{"compound": "rhombohedral vanadium indium carbide V2In7C", "space_group": "R-3m", "method": "r2SCAN meta-GGA", "unit cell volume (hexagonal axes, Z = 3) [Å³]": 623.1, "volume per atom [Å³]": 20.77}
{"compound": "NaCeTiO4", "space_group": "P4/nmm", "method": "r2SCAN+U", "unit cell volume [Å³]": 183.4, "number of formula units Z": 2, "volume per atom [Å³]": 13.10}
{"compound": "rhombohedral NaNCO", "space_group": "R3m", "method": "WC", "volume of the conventional unit cell (hexagonal axes, Z = 3) [Å³]": 172.2, "volume per atom [Å³]": 14.35}
{"compound": "Ni3Ag3Al2", "space_group": "Pmm2", "method": "DFT (PBE)", "volume of the unit cell [Å³]": 113.6, "number of formula units Z": 1}
{"compound": "cubic Hf-Mo compound HfMo2", "space_group": "Fd-3m", "method": "SevenNet-0 (machine-learned potential)", "unit cell volume [Å³]": 436.5, "number of atoms in the cell": 24}
{"compound": "cubic zirconium vanadium fluoride ZrVF6", "space_group": "Fm-3m", "method": "DFT (PBE)", "volume of the unit cell [Å³]": 549.8, "number of atoms in the cell": 32, "volume per atom [Å³]": 17.18}
{"compound": "hexagonal SiC", "space_group": "P-6m2", "method": "MACE-MPA-0 (machine-learned potential)", "volume of the conventional unit cell [Å³]": 19.25, "number of atoms in the cell": 2}
{"compound": "cubic Co-Rh compound CoRh7", "space_group": "Fm-3m", "method": "r2SCAN meta-GGA", "remark": "not the ground state", "cell volume [Å³]": 432.2, "number of atoms in the cell": 32, "volume per atom [Å³]": 13.51}
{"compound": "rhombohedral CuCrNI", "space_group": "R3m", "method": "rev-vdW-DF2", "remark": "not the ground state", "volume of the unit cell (hexagonal axes) [Å³]": 210.8, "number of formula units Z": 3}
{"compound": "rhombohedral barium lithium copper silicide BaLiCuSi", "space_group": "R3m", "method": "MS-B86bl", "unit-cell volume (hexagonal axes, 12 atoms) [Å³]": 269.8}
{"compound": "hexagonal tungsten rhenium carbide W2ReC3", "space_group": "P-62m", "method": "r2SCAN meta-GGA", "volume of the unit cell (6 atoms) [Å³]": 61.50}
{"compound": "monoclinic C6H10Br2Cl2CuN8", "space_group": "P21/c", "method": "r2SCAN+rVV10", "unit cell volume (58 atoms) [Å³]": 669.3}
{"compound": "hexagonal Ta-Cr compound TaCr2", "space_group": "P63/mmc", "method": "DFT (PBEsol)", "unit cell volume (Z = 4) [Å³]": 161.5, "volume per atom [Å³]": 13.46}
{"compound": "LaZn2Al2", "space_group": "P4/mmm", "method": "MACE-MPA-0 (machine-learned potential)", "volume of the unit cell [Å³]": 101.6, "number of formula units Z": 1}
{"compound": "BaAlGe", "space_group": "P-6m2", "method": "r2SCAN+rVV10", "volume of the unit cell [Å³]": 84.33, "number of atoms in the cell": 3}
{"compound": "monoclinic hafnium zirconium niobium sulfide Hf2ZrNb2S10", "space_group": "Cm", "method": "PBE+D3(BJ)", "volume of the conventional unit cell [Å³]": 605.6, "number of atoms in the cell": 30}
{"compound": "tetragonal HfZrCN", "space_group": "P4/mmm", "method": "DFT (PBEsol)", "unit cell volume (4 atoms) [Å³]": 48.08, "volume per atom [Å³]": 12.02}
{"compound": "tetragonal NaAlSiTe4", "space_group": "I-4", "method": "r2SCAN+rVV10", "unit cell volume [Å³]": 460.3, "number of formula units Z": 2}
{"compound": "orthorhombic Cu-Au-Sn compound CuAu4Sn", "space_group": "Pmmm", "method": "r2SCAN meta-GGA", "conventional cell volume (6 atoms) [Å³]": 107.3, "volume per atom [Å³]": 17.89}
{"compound": "ScGaAl2O6", "space_group": "R3", "method": "DFT (PBEsol)", "cell volume V (hexagonal axes, 30 atoms) [Å³]": 287.6}
{"compound": "cubic Ta-Mn-Rh-Al compound TaMnRhAl", "space_group": "F-43m", "method": "DFT (PBEsol)", "unit cell volume (Z = 4) [Å³]": 219.1}
{"compound": "trigonal WTiSSe3", "space_group": "P3m1", "method": "r2SCAN+D3(BJ)", "cell volume V (Z = 1) [Å³]": 123.1}
{"compound": "orthorhombic Tm-In-Bi compound Tm5In2Bi2", "space_group": "Cmce", "method": "r2SCAN meta-GGA", "volume of the unit cell [Å³]": 1009, "number of formula units Z": 4}
{"compound": "monoclinic C16H16BrNO4", "space_group": "Cc", "method": "r2SCAN+rVV10", "cell volume V [Å³]": 1534, "number of atoms in the cell": 152}
{"compound": "rhombohedral calcium magnesium selenide CaMgSe2", "space_group": "R-3m", "method": "DFT-LDA", "unit cell volume (hexagonal axes) [Å³]": 263.2, "number of atoms in the cell": 12}
{"compound": "tetragonal Y2Pd5SiGe", "space_group": "P4mm", "method": "r2SCAN meta-GGA", "volume of the conventional unit cell (9 atoms) [Å³]": 156.2}
{"compound": "SiOF2", "space_group": "Pbcm", "method": "r2SCAN+rVV10", "unit cell volume [Å³]": 207.5, "number of formula units Z": 4, "volume per atom [Å³]": 12.97}
{"compound": "cubic calcium scandium niobium oxide Ca2ScNbO6", "space_group": "Fm-3m", "method": "DFT (PBEsol)", "cell volume V (40 atoms) [Å³]": 506.8, "volume per atom [Å³]": 12.67}
{"compound": "tetragonal K-Au-In compound KAu4In2", "space_group": "I4/mcm", "method": "DFT (PBE)", "volume of the conventional unit cell (Z = 4) [Å³]": 668.6}
{"compound": "orthorhombic Ni3Se4S2", "space_group": "Pnnm", "method": "r2SCAN meta-GGA", "unit cell volume [Å³]": 318.6, "number of formula units Z": 2}
{"compound": "CsCdI3", "space_group": "Pm-3m", "method": "r2SCAN meta-GGA", "volume of the conventional unit cell (5 atoms) [Å³]": 214.4}
{"compound": "orthorhombic titanium molybdenum nitride TiMoN", "space_group": "Imma", "method": "PET-OMAD-S (machine-learned potential)", "unit cell volume (12 atoms) [Å³]": 141.0}